Calculated properties

According to DFT (r2SCAN), PbSnSSe (Pmm2, No. 25) has an electron band mass of 0.22 m_0. At the DFT (PBEsol) level, TlCu3O2 (P2) shows an average volume per atom of 15.7 Å3/atom.